* monoclinic SnHg2Cu2Se5 in C2, No. 5: r2SCAN+rVV10 volume of the unit cell (40 atoms) 1008 Å³